Computed values

Sn3InCu4Sr2 (P-4m2) by r2SCAN -> cell volume 220.0 Å³, number of formula units Z 1
Zn2ScSbS5O (P1) by r²SCAN+rVV10 -> unit-cell volume (Z = 1) 184.8 Å³
Ca2SrBaSb2O (I4mm) by BLYP -> unit-cell volume (14 atoms) 432.1 Å³
CuAg3In2 (P2/m) by r2SCAN -> cell volume 107.6 Å³, number of formula units Z 1, volume per atom 17.93 Å³
AlV4SiC2 (P-6m2) by r2SCAN -> cell volume V 92.08 Å³, number of atoms in the cell 8
Co3Si2Ge (P-3m1) by r2SCAN -> volume of the conventional unit cell (Z = 1) 66.59 Å³, volume per atom 11.10 Å³
CoCr (Pm-3m) by r2SCAN (remark: doubtful) -> volume of the unit cell (Z = 1) 24.17 Å³, volume per atom 12.09 Å³
Ba2H2BrCl3 (Pm) by PET-MAD-S 1.6 (machine-learned potential) -> unit-cell volume (Z = 1) 207.9 Å³
PdAg2P2O7 (C2/c) by r²SCAN+rVV10 -> cell volume V 632.2 Å³, number of atoms in the cell 48
Ga2AlZn3Y6 (Immm) by r2SCAN -> volume of the conventional unit cell (24 atoms) 546.8 Å³
gallium trichloride (GaCl3) (C2/m) by vdW-DF-cx -> unit cell volume (16 atoms) 485.3 Å³, volume per atom 30.33 Å³
PbMg4Si (P4/mmm) by PBEsol -> volume of the conventional unit cell (6 atoms) 141.9 Å³
In2SiSe5 (Pc) by r²SCAN+rVV10 -> conventional cell volume (64 atoms) 1794 Å³
VTi2HfO8 (Pmmm) by PBEsol -> unit cell volume (Z = 1) 128.7 Å³
K2GeSiS4 (Pmn21) by HSE06 -> unit-cell volume (16 atoms) 473.6 Å³, volume per atom 29.60 Å³
wurtzite aluminum arsenide (P6_3mc) by PET-MAD-S 1.6 (machine-learned potential) -> unit cell volume (Z = 2) 91.80 Å³
NaMg2In4 (P4/mmm) by r2SCAN -> volume of the conventional unit cell 188.2 Å³, number of atoms in the cell 7
Cu4BrCl3 (P-43m) by PET-OMAD-S (machine-learned potential) -> volume of the unit cell 154.1 Å³, number of formula units Z 1
KLiHgAs (R3m) by MACE-MPA-0 (machine-learned potential) -> conventional cell volume (hexagonal axes, Z = 3) 345.4 Å³
Cd2Zn4SeTe5 (P3m1) by PBEsol -> conventional cell volume (Z = 1) 347.3 Å³
Ir2Sr2O7 (Fd-3m) by r2SCAN -> cell volume (88 atoms) 1134 Å³
Zn6S2TeSe3 (P1) by PBEsol -> volume of the unit cell (12 atoms) 264.5 Å³
PtHf3 (Cmcm) by r2SCAN -> volume of the unit cell (16 atoms) 330.4 Å³, volume per atom 20.65 Å³
C2H6Zn (P21/c) by LDA -> cell volume V 149.5 Å³, number of atoms in the cell 18
Hg3CdS2TeSe (Amm2) by PET-MAD-S 1.6 (machine-learned potential) -> unit-cell volume 466.0 Å³, number of formula units Z 2, volume per atom 29.13 Å³
Sn3GeO8 (P2/m) by MACE-MPA-0 (machine-learned potential) -> unit cell volume 142.0 Å³, number of formula units Z 1
V2AlC (R-3m) by r2SCAN -> unit cell volume (hexagonal axes) 144.9 Å³, number of formula units Z 3
WTa2 (P-1) by PBEsol -> unit-cell volume 101.3 Å³, number of atoms in the cell 6, volume per atom 16.88 Å³
Ga9Ta2Zr (C2/m) by PET-OMat-S (machine-learned potential) -> unit cell volume (Z = 2) 396.4 Å³, volume per atom 16.52 Å³
Pb2MgS2Se (Immm) by PET-OMat-S (machine-learned potential) -> unit cell volume (12 atoms) 298.9 Å³, volume per atom 24.91 Å³
NbLiN2 (Pnma) by r2SCAN -> unit cell volume (16 atoms) 188.8 Å³, volume per atom 11.80 Å³
Cd2MgSe3 (I-4m2) by LDA -> volume of the unit cell (12 atoms) 317.1 Å³